We ran DFT-r2SCAN on Fe5Ta (F-43m) and found that its local magnetic moment on Ta is -0.66 Bohr magnetons.
We ran DFT-r2SCAN on NpBaLiF8 (I-4) and found that its local magnetic moment on Np is 1.80 Bohr magnetons.
We ran DFT-r2SCAN on Al3Rh4Ni (P4/mmm) and found that its local magnetic moment on Ni is 1.13 Bohr magnetons and its local magnetic moment on Rh is 0.21 Bohr magnetons.
When CoIr3 (Pmmn) is calculated with DFT-r2SCAN, the local magnetic moment on Co is 2.09 Bohr magnetons.
When Cr4AlZnS8 (F-43m) is calculated with DFT-r2SCAN, the local magnetic moment on Cr is 2.88 Bohr magnetons.
When W3InO9 (P6mm) is calculated with r²SCAN+U, the local magnetic moment on W is 0.07 Bohr magnetons.
We ran r²SCAN+rVV10 on Fe3GeTe2 (P63/mmc) and found that its local magnetic moment on Ge is -0.11 Bohr magnetons and its local magnetic moment on Te is -0.09 Bohr magnetons.
We ran DFT-r2SCAN on RuCr3Nb4 (Pmmm) and found that its local magnetic moment on Ru is 0.06 Bohr magnetons.
We ran DFT-r2SCAN on Rh12Fe3Mn (P4/mmm) and found that its local magnetic moment on Mn is -3.76 Bohr magnetons.
We ran DFT-r2SCAN on Fe4Ni3Si (Immm) and found that its local magnetic moment on Si is -0.05 Bohr magnetons.
When Cs2RbGdF6 (P21/c) is calculated with DFT-r2SCAN, the local magnetic moment on Gd is 6.84 Bohr magnetons.
We ran r²SCAN+U on Ba2CaCuCr2F14 (C2/c) and found that its local magnetic moment on Cu is -0.80 Bohr magnetons and its local magnetic moment on Cr is 2.38 Bohr magnetons.
We ran DFT-r2SCAN on Ga2Ir2CoMnTi2 (P-4m2) and found that its local magnetic moment on Ti is -0.14 Bohr magnetons, its local magnetic moment on Mn is 3.58 Bohr magnetons and its local magnetic moment on Co is -1.64 Bohr magnetons.
We ran r²SCAN+rVV10 on C24H24MnN6O10 (P-1) and found that its local magnetic moment on Mn is 4.25 Bohr magnetons.
When HfZrTa4 (F-43m) is calculated with DFT-r2SCAN, the local magnetic moment on Hf is 0.26 Bohr magnetons, the local magnetic moment on Zr is 0.36 Bohr magnetons and the local magnetic moment on Ta is 0.09 Bohr magnetons.
When PuPaBa2O6 (P21/c) is calculated with DFT-r2SCAN, the local magnetic moment on Pa is 0.04 Bohr magnetons and the local magnetic moment on Pu is 4.34 Bohr magnetons.